First-principles data

Compound  Space group  System  Method  Remark  Result
amorphous ZnSnO3  -  Sn vacancy, mean over sites  DFT-r2SCAN  the same calculation in HSE06 failed its lab check; a learned potential made the glass  E(2−/3−) - E_VBM 0.93 eV; E(3−/4−) - E_VBM 0.82 eV; E(2−/4−) - E_VBM 0.87 eV
orthorhombic BaBe2Si2O7  Pmn21, #31  missing O atom, site 4b at 0.13 0.73 0.86  DD-RSH-CAM  -  E(2+/0) - E_VBM 5.26 eV; E_CBM - E(2+/0) 4.60 eV
GaAs  -  complex of an O-for-As substitution and a Si-for-As substitution  DFT-HSE06  the host may rearrange around O_As–Si_As(-2)  E(0/2−) - E_VBM 1.23 eV; E_CBM - E(0/2−) 0.12 eV
nowackiite (Cu6Zn3As4S12)  -  Li-for-Zn substitution  DFT-HSE06  -  E(0/−) - E_VBM 0.07 eV; E_CBM - E(0/−) 1.57 eV
monoclinic Ca5P8  C2/m, #12  interstitial H atom  r2SCAN with HSE06 band edges  -  E(+/−) - E_VBM 1.43 eV; E_CBM - E(+/−) 0.45 eV
Si2ON2  Cmc21  Ta on Si's site  r2SCAN with HSE06 band edges  -  E(+/0) - E_VBM 3.85 eV; E_CBM - E(+/0) 2.76 eV; E(2−/3−) - E_VBM 6.32 eV; E_CBM - E(2−/3−) 0.29 eV
m-HfO2  -  complex of a N-for-O substitution and an Y-for-Hf substitution  DFT-r2SCAN  the host may rearrange around N_O–Y_Hf(+2); the host may rearrange around N_O–Y_Hf(+1)  E(2+/+) - E_VBM 0.80 eV
FeOCl-type TiNBr  -  interstitial H atom  DFT-HSE06  -  E(+/0) - E_VBM 1.59 eV; E_CBM - E(+/0) 0.01 eV
alpha-Li5AlO4  -  interstitial H atom  r2SCAN with HSE06 band edges  -  E(+/−) - E_VBM 4.12 eV; E_CBM - E(+/−) 2.50 eV
tetragonal Zn3BeSe4  I-42m, #121  Li-for-Zn substitution, site 2a at 0 0 0  DFT-HSE06  -  E(0/−) - E_VBM 0.09 eV; E_CBM - E(0/−) 2.89 eV
α-GeTe  -  C-for-Te substitution  r2SCAN+rVV10 with HSE06 band edges  further charges may be stable  E(0/−) - E_VBM 0.00 eV; E_CBM - E(0/−) 0.72 eV; E(−/2−) - E_VBM 0.00 eV; E_CBM - E(−/2−) 0.72 eV
orthorhombic BaCu3InS4  Ama2, #40  missing S atom, site 4b at 0.25 0.41 0.73  DD-RSH-CAM  further charges may be stable  E(2+/0) - E_VBM 0.37 eV; E_CBM - E(2+/0) 2.23 eV
cubic Hf3N4  -  Sc-for-Hf substitution  DFT-HSE06  -  E(0/−) - E_VBM 0.00 eV; E_CBM - E(0/−) 1.95 eV
tetragonal Sm2Ti2O5S2  I4/mmm, #139  O-on-S antisite defect  r2SCAN with HSE06 band edges  4f levels left out  E(+/0) - E_VBM 0.02 eV; E_CBM - E(+/0) 1.95 eV
cubic Sr2NF  Fd-3m, #227  native F interstitial  DFT-HSE06  further charges may be stable  E(0/−) - E_VBM 0.45 eV; E_CBM - E(0/−) 2.00 eV
orthorhombic BaCaZnP2  Cmc21, #36  Al-for-Zn substitution  r2SCAN+rVV10 with HSE06 band edges  -  E(+/0) - E_VBM 1.18 eV; E_CBM - E(+/0) 0.02 eV
orthorhombic Ag2GeTe2S  Cmc21, #36  interstitial H atom  DFT-HSE06  -  E(+/−) - E_VBM 0.29 eV; E_CBM - E(+/−) 0.39 eV
monoclinic ordered In0.125Al0.875N  Cm, #8  N-on-Al antisite defect, site 4b at 0.34 0.25 0.18  r2SCAN with HSE06 band edges  further charges may be stable  E(2+/+) - E_VBM 1.03 eV; E_CBM - E(2+/+) 3.50 eV; E(+/0) - E_VBM 1.64 eV; E_CBM - E(+/0) 2.89 eV; E(0/−) - E_VBM 2.61 eV; E_CBM - E(0/−) 1.92 eV
non-crystalline O-Nb (28.6 at.% Nb, balance O)  -  native O interstitial, mean over sites  DFT-HSE06  this method failed its lab check; a learned potential made the glass  E(0/2−) - E_VBM 2.02 eV; E_CBM - E(0/2−) 2.29 eV
non-crystalline O-La-Hf (18.2 at.% La and 18.2 at.% Hf, balance O)  -  Ge-for-Hf substitution, mean over sites  DFT-r2SCAN  the same calculation in HSE06 failed its lab check; a learned potential made the glass  E(+/0) - E_VBM 0.14 eV; E(0/−) - E_VBM 3.45 eV; E(−/2−) - E_VBM 2.02 eV; E(0/2−) - E_VBM 2.74 eV
columbite-type ZnV2O6  -  missing O atom, site 8d at 0.08 0.12 0.6  r2SCAN with HSE06 band edges  further charges may be stable  E(2+/+) - E_VBM 2.67 eV; E_CBM - E(2+/+) 0.83 eV
non-crystalline O-Al-Hf (25 at.% Al and 12.5 at.% Hf, balance O)  -  vanadium-for-Hf substitution, mean over sites  DFT-HSE06  this method failed its lab check; a learned potential made the glass  E(+/0) - E_VBM 1.86 eV; E_CBM - E(+/0) 3.87 eV; E(0/−) - E_VBM 2.80 eV; E_CBM - E(0/−) 2.93 eV; E(−/2−) - E_VBM 4.73 eV; E_CBM - E(−/2−) 1.00 eV
rhombohedral ZnGaAsS  R3m, #160  O-for-As substitution  DFT-HSE06  -  E(+/−) - E_VBM 1.50 eV; E_CBM - E(+/−) 0.42 eV
monoclinic Ti(SeO3)2  P21/c, #14  interstitial Li atom  r2SCAN with HSE06 band edges  further charges may be stable  E(+/0) - E_VBM 3.40 eV; E_CBM - E(+/0) 0.62 eV
trigonal ordered Mg0.2Zn0.8S  P3m1, #156  Zn-on-S antisite defect, site 1b at 1/3 2/3 0.82  r2SCAN with HSE06 band edges  -  E(−/2−) - E_VBM 3.45 eV; E_CBM - E(−/2−) 0.00 eV
tetragonal CdGeN2  I-42d, #122  Ge-on-Cd antisite defect  DFT-HSE06  further charges may be stable  E(2+/+) - E_VBM 1.96 eV; E_CBM - E(2+/+) 0.06 eV; E(+/0) - E_VBM 2.01 eV; E_CBM - E(+/0) 0.02 eV
monoclinic Ag4HgGe2S7  Cc, #9  Co-for-Ge substitution, site 4a at 0.35 0.33 0.78  DFT-HSE06  -  E(−/2−) - E_VBM 0.59 eV; E_CBM - E(−/2−) 1.03 eV
orthorhombic Ra2In2O5  Ima2, #46  N-for-O substitution, site 4b at 0.25 0.65 0.34  DFT-HSE06  -  E(0/−) - E_VBM 1.65 eV; E_CBM - E(0/−) 0.23 eV
rhombohedral ZnAlPSe  R3m, #160  missing Se atom  DD-RSH-CAM  further charges may be stable  E(2+/0) - E_VBM 1.35 eV; E_CBM - E(2+/0) 1.87 eV; E(0/−) - E_VBM 2.67 eV; E_CBM - E(0/−) 0.55 eV; E(−/2−) - E_VBM 2.72 eV; E_CBM - E(−/2−) 0.49 eV
tetragonal AgCuCdGeSe4  I-4, #82  Nd-for-Cd substitution  r2SCAN+rVV10 with HSE06 band edges  4f levels left out  E(+/0) - E_VBM 0.81 eV; E_CBM - E(+/0) 0.01 eV
rhombohedral CdSnF6  R-3, #148  Al-for-Sn substitution  DD-RSH-CAM  further charges may be stable  E(+/0) - E_VBM 3.68 eV; E_CBM - E(+/0) 6.66 eV; E(0/−) - E_VBM 4.22 eV; E_CBM - E(0/−) 6.12 eV
tetragonal LiBO2  I-42d, #122  Gd-for-Li substitution  r2SCAN with HSE06 band edges  4f levels left out  E(2−/3−) - E_VBM 8.63 eV; E_CBM - E(2−/3−) 0.59 eV; E(3−/4−) - E_VBM 9.06 eV; E_CBM - E(3−/4−) 0.15 eV